{"formula": "Hf2Pd intermetallic", "sg": "I4/mmm", "xc": "MACE-MPA-0 (machine-learned potential)", "energy of formation [eV per atom]": -0.53}
{"formula": "rock salt SnAs", "case": "under uniaxial strain of +1% in the [001] direction", "xc": "DFT-LDA", "density of states within about 0.2 eV of the Fermi level [states/eV per atom]": 0.311, "mean Fermi velocity [10⁵ m/s]": 15.08}